Simulation summary

- Y2Ni4RhGe3 (space group P-4m2): r²SCAN states at the Fermi level 0.79 per eV per atom
- MgF2 (space group Imma): r²SCAN energy above hull 161 meV/atom, cohesive energy 4.83 eV/atom, density 1.91 g/cm³ [experimental value: MgF2 (P42/mnm): cohesive energy = 4.91 eV per atom (heats of formation); MgF2 (sellaite, P42/mnm): density = 3.1 g/cm³]
- MgPd5Sb (space group P4/mmm): r²SCAN energy of formation -0.51 eV per atom
- Zr3Co2Ga4 (space group P-6), point defect Co_{Ga}× (9-fold site), pure-element reservoirs, 27-atom supercell: GGA-PBEsol defect formation energy 0.77 eV
- C16H10HgN4O2 (space group P-1), at 4 gigapascals: HSE06+D3(BJ) mean electron mass 0.60 electron masses
- Pa3Sb4 (space group I-43d): r2SCAN+rVV10 net moment 0.43 μB per atom
- NpH2Br6 (space group Pnnm): r2SCAN+rVV10 field gradient Vzz (H) 0.56 ×10²¹ V/m², field gradient's asymmetry (H) 0.03, quadrupole coupling size (H) 0.039 MHz, highest NQR line (H) 0.029 MHz
- cubic CsSnI3: r2SCAN+rVV10 calculated least direct gap 0.28 eV, calculated band gap with spin-orbit coupling 0.10 eV
- AgInMoO5 (space group C2/c): r²SCAN electron density of states mass 1.1 m_e, effective density of conduction states at 300 K 3.1e+19 per cm³, distance to the next conduction band 0.66 eV, hole mass 6.3 m_e, hole density of states mass 9.3 m_e, effective density of valence states at 300 K 7.1e+20 per cm³
- TiCrAl6 (space group P4/mmm), (001) slab, outermost layer 2 Al, subsurface CrAl: r²SCAN work function 4.50 eV
- Sc4TiN5 (space group I4/m): PBEsol with the coupling to phonons Sommerfeld coefficient γ 5.00 mJ/(mol K²)
- KCrH4 (space group P-1): HSE calculated least direct gap 4.33 eV
- amorphous Al76Mg24 oxide: r2SCAN+rVV10 (remark: a learned potential made the glass) density 3.06 g/cm³
- GaAs/In0.25Ga0.75As0.4375P0.5625 on GaAs(001): HSE06 + spin-orbit coupling electron barrier from the first layer into the second 0.077 eV, hole barrier from the first layer into the second 0.217 eV, calculated first layer's gap 1.304 eV, calculated second layer's gap 1.598 eV
- Ca3Ir2Cu2Si4 (space group Immm): r²SCAN mean interband ε2 from 800 to 2500 nm 26
- VCr (space group Fd-3m), (111) slab, thickness t = 13.3 Å: MS-B86bl density of states within about 0.2 eV of the Fermi level 0.888 states/eV per atom
- ZrAl (space group Pbcm): r²SCAN volume 19.6 Å³ per atom
- Fe2Co2Ge (space group R-3m): r2SCAN+DMFT at 600 K with a fixed double counting magnetic ions' share of the states at the poorer edge of the gap by DMFT, taken as 0 if there is no gap or a wide band sets it 0.00 %, mean lasting moment of the Fe atoms by DMFT 2.21 μB
- Ba8Sb5Te (space group I-4): r2SCAN+rVV10 shear modulus 17.2 GPa, Young's modulus 43.4 GPa, Poisson ratio 0.26, density 5.35 g/cm³, hydrostatic bulk modulus 30.7 GPa, universal anisotropy index 0.36
- Rb4Al2S5 (space group Pna21): r2SCAN+rVV10 bulk over shear modulus 2.14, longitudinal sound speed 3.80 km/s, transverse sound speed 2.04 km/s, mean sound speed 2.28 km/s, Debye temperature 222 K, minimum lattice thermal conductivity 0.47 W/(m K)
- MgCdHg4Zn2Te8 (space group Cm): PET-OMat-S (machine-learned potential) energy of formation -0.35 eV per atom
- Y8InSb3Te4 (space group R-3m): r2SCAN+rVV10 field gradient Vzz (Sb) 1.85 ×10²¹ V/m², field gradient's asymmetry (Sb) 0.72, quadrupole coupling size (Sb) 24.3 MHz, highest NQR line (Sb) 6.74 MHz
- IrSbS (space group P21/c): r²SCAN distance to the next valence band 0.47 eV
- BiGaO3 (space group Pmc21): r²SCAN isochoric specific heat at 298 K 0.305 J/(g K)